[MACE-MPA-0 (machine-learned potential)] HfTa3Zr4 (space group Cmmm): volume of the conventional unit cell = 338.2 Å³, number of atoms in the cell = 16
[r2SCAN meta-GGA] LaCu2Ga2 (space group P4/nmm): volume of the conventional unit cell (Z = 2) = 183.1 Å³